Computed values

At the HSE06+D3(BJ) level, CuSiSO2 (Pmc21, No. 26) (remark: doubtful) shows a unit-cell volume (Z = 2) of 137.8 Å³ and a volume per atom of 13.78 Å³. At the r2SCAN+D3 level, vacancy-ordered double perovskite cesium hexaiodostannate shows a unit cell volume (36 atoms) of 1593 Å³. According to r2SCAN+U, Li4UO5 (I4/m) has a unit-cell volume (20 atoms) of 199.0 Å³ and a volume per atom of 9.950 Å³. At the PET-OMat-S (machine-learned potential) level, Re3Mn3In2C2 (P-4m2, No. 115) (remark: not the ground state) shows a volume of the unit cell (Z = 1) of 135.2 Å³. According to PBE, CoTaO4 (I41md, No. 109) has a unit cell volume (24 atoms) of 251.8 Å³. According to PET-OMAD-S (machine-learned potential), ordered ZnS0.5Se0.375Te0.125 (Pm, No. 6) has a unit-cell volume (16 atoms) of 342.3 Å³ and a volume per atom of 21.39 Å³. At the r2SCAN level, sodium aluminate (Pna21, No. 33) shows a volume of the conventional unit cell (Z = 4) of 196.3 Å³ and a volume per atom of 12.27 Å³. According to r2SCAN, Ni7P3 (R-3) has a unit cell volume (hexagonal axes, Z = 6) of 670.2 Å³. At the r2SCAN level, AgV2F7 (P-1, No. 2) shows a conventional cell volume of 294.6 Å³ and a number of atoms in the cell of 20. At the r2SCAN level, Cs2Se (Fm-3m) shows a conventional cell volume of 603.4 Å³, a number of formula units Z of 4 and a volume per atom of 50.28 Å³. According to r2SCAN, nickel monosilicide (Pmmn, No. 59) has a unit cell volume (Z = 2) of 45.28 Å³ and a volume per atom of 11.32 Å³. At the r2SCAN+rVV10 level, VB3 (C2/m) shows a unit-cell volume (16 atoms) of 122.9 Å³. At the PET-OMAD-S (machine-learned potential) level, chalcopyrite MgSnAs2 (I-42d, No. 122) shows a conventional cell volume of 441.2 Å³ and a number of atoms in the cell of 16. At the PBEsol level, epsilon-TiH2 (I4/mmm) shows a volume of the unit cell (Z = 2) of 41.75 Å³. At the MACE-MPA-0 (machine-learned potential) level, ZrNbMoN3 (P6322, No. 182) shows a volume of the unit cell (12 atoms) of 134.2 Å³. At the r2SCAN level, Zr3PdPt2Zn2In (Amm2) shows a volume of the conventional unit cell of 325.3 Å³ and a number of formula units Z of 2. According to PBE, Au2ScGaO4 (P-3m1) has a unit cell volume (Z = 1) of 106.5 Å³ and a volume per atom of 13.31 Å³. According to PBEsol, Cd2Zn3O5 (I-4m2) has a conventional cell volume of 269.2 Å³ and a number of formula units Z of 2. At the PET-MAD-S 1.6 (machine-learned potential) level, LaV2Si2C (P4/mmm) shows a unit cell volume (Z = 1) of 92.09 Å³. At the BKS (force field) level, silica (I41/amd, No. 141) shows a volume of the conventional unit cell (108 atoms) of 2216 Å³ and a volume per atom of 20.52 Å³. At the rigid-ion Morse (force field) level, strontium aluminate (Pnma, No. 62) shows a conventional cell volume (28 atoms) of 287.1 Å³. At the PBE level, PtNiSi (F-43m) shows a volume of the conventional unit cell of 176.8 Å³, a number of formula units Z of 4 and a volume per atom of 14.73 Å³. According to r2SCAN, Hf5Pd3 (P4/mmm, No. 123) has a volume of the unit cell of 152.6 Å³, a number of atoms in the cell of 8 and a volume per atom of 19.08 Å³. According to PBEsol, RuMoCSi (P3m1, No. 156) has a cell volume V of 47.34 Å³ and a number of atoms in the cell of 4.